Formula	Symmetry	Method	Result
double perovskite Ba2ScTaO6	Fm-3m	r²SCAN	unit cell volume (40 atoms) 558.8 Å³; volume per atom 13.97 Å³
LiPd<sub>2</sub>Au<sub>9</sub>	P-3m1	r²SCAN	unit cell volume (12 atoms) 200.5 Å³; volume per atom 16.71 Å³
LaFeC	C2/m	r²SCAN	unit cell volume 211.2 Å³; number of atoms in the cell 12
Cu<sub>2</sub>InGaS<sub>4</sub>	I-4	PET-MAD-S 1.6 (machine-learned potential)	unit cell volume 357.9 Å³; number of formula units Z 2
Hf<sub>2</sub>ZrSiO<sub>8</sub>	Pmm2	GGA-PBE	unit cell volume 130.5 Å³; number of formula units Z 1
AuBr<sub>3</sub>	P-1	HSE06+D3	unit cell volume 265.1 Å³; number of formula units Z 2
skutterudite PrOs<sub>4</sub>P<sub>12</sub>	-	GGA-PBEsol	unit cell volume 522.3 Å³; number of atoms in the cell 34; volume per atom 15.36 Å³
TaNiGe	P4/nmm	GGA-PBEsol	unit cell volume 83.98 Å³; number of formula units Z 2